formula	symmetry	case	method	remark	result
tetragonal ordered Ge0.25Si0.75	P-4m2	at 600 K	r2SCAN	-	κ_L 38 W/(m K); lattice thermal conductivity without isotope scattering 40 W/(m K); phonon thermal conductivity for a grain size of 100 nm 14 W/(m K); thermal diffusivity of the lattice 20 mm²/s; C_V per unit volume 1.90 MJ/(m³ K); anharmonic phonon linewidth as a percentage of phonon frequency (weighted by heat capacity) 0.79
La5Si2BO13	Pm	-	r2SCAN	-	V/N 14 Å³ per atom
rhombohedral Cr2MnCuO6	R3	-	r²SCAN+U	-	μ_Cu -0.64 μB; μ_Mn 2.83 μB
Ga2IrO6	Pnnm	-	r2SCAN	-	calculated E_gap 0.0 eV
hexagonal Ag3Gd3GeSi2	P-62m	-	r2SCAN	-	average net Bader charge per Gd atom 1.53 e; average net Bader charge per Ag atom -0.46 e; average net Bader charge per Ge atom -0.80 e; average net Bader charge per Si atom -1.20 e
BaSm2PtO5	P4/mbm	-	r2SCAN	-	in-plane (ab) hole effective mass 5.0 m0; c-axis hole mass m_h,c 1.1 m0
triclinic CoFe2V3P6O24	P1	-	r²SCAN+U	-	μ_0M 0.11 T
tetragonal Zn3Au2Pt	P4/mmm	-	r2SCAN	-	PDOS(E_F) of platinum 5d orbitals per eV per atom of Pt 0.35; PDOS(E_F) of gold 5d orbitals per eV per atom of Au 0.075; PDOS(E_F) of zinc 3d orbitals per eV per atom of Zn 0.006
orthorhombic SnKAsS5	Pbam	-	r²SCAN+rVV10	-	V_zz(As) -18.5 ×10²¹ V/m²; asymmetry parameter η of the As EFG tensor 0.26; absolute value of the nuclear quadrupole coupling constant of arsenic 139 MHz; max. NQR freq. (As) 70.4 MHz
CuFe5O8	F-43m	-	PBEsol+U	-	highest polar LO phonon frequency 589 cm-1
rhombohedral NbTiC	R3m	-	PBEsol	-	calculated E_gap 0.0 eV
Sb2S3	R-3m	holes	HSE06+SOC	-	peak τ-scaled power factor σS²/τ at 300 K 24 ×10¹⁰ W/(m K² s); peak τ-scaled power factor σS²/τ at 600 K 66 ×10¹⁰ W/(m K² s); peak τ-scaled power factor σS²/τ at 900 K 97 ×10¹⁰ W/(m K² s)
tetragonal ordered NiGa0.5Al0.5	P4/mmm	-	r2SCAN	-	average net Bader charge per Ni atom -1.08 e; average net Bader charge per Ga atom 0.27 e; average net Bader charge per Al atom 1.89 e
monoclinic AlZn2LiS4(010) surface	Pc	-	r2SCAN	-	specific surface energy 0.4 J/m2
CuBe2GaTe4	I-42m	holes	HSE06+SOC	-	Seebeck coefficient S at T = 600 K and doping concentration 1e+18 cm⁻³ 516 μV/K; Seebeck coefficient S at T = 600 K and doping concentration 1e+19 cm⁻³ 325 μV/K; Seebeck coefficient S at T = 600 K and doping concentration 1e+20 cm⁻³ 164 μV/K; Seebeck coefficient S at T = 600 K and doping concentration 1e+21 cm⁻³ 59 μV/K
orthorhombic AuCsTe	Pmma	-	r²SCAN+rVV10	-	bandgap pressure coefficient α_P -48.4 meV/GPa; calculated derivative of the band gap with respect to ln V 0.81 eV; calculated a_V (lowest direct gap) 0.81 eV; bulk modulus under hydrostatic loading 16.8 GPa
orthorhombic YbRbBr3	Pnma	-	r²SCAN+rVV10 and r²SCAN	-	conduction-band Fröhlich electron–phonon coupling constant 2.70; stabilisation energy of the electron polaron 43 meV; polaron effective mass m*_p (electron) 0.55 m0; ⟨ħω_LO⟩ 15 meV
tetragonal Sn3ZnMg4	P4/mmm	-	r2SCAN	-	Fermi-level density of states g(E_F) in the presence of SOC 0.37 per eV per atom
monoclinic C14H10Cl2N2	P21/c	-	r²SCAN+rVV10	-	CBM effective mass 5.30 m0
AgAlTe2 (101)/MgF2 (100) interface, fit 3	-	-	r²SCAN+rVV10 with HSE06 band edges	-	VBO (AgAlTe2 − MgF2) 6.29 eV; CBO (AgAlTe2 − MgF2) -1.38 eV
P6/mmm MgB2(10-10) on Pnma SrHfO3(001)	-	-	r²SCAN+rVV10	this method failed a lab check: work of separation	work of separation W_sep 2.21 J/m2
Hf3TiN4	Pmmm	-	PBEsol	-	electron-phonon coupling parameter 0.771; electron mean free path λ (300 K) 4.398 nm
tetragonal Al2Mo5V	P-4m2	-	r2SCAN	-	real relative permittivity (n² − k²) at 633 nm 5.5; imaginary part of the dielectric function at 633 nm 32
tetragonal TiSiP	P4/nmm	-	PBEsol	-	V/N 14 Å³ per atom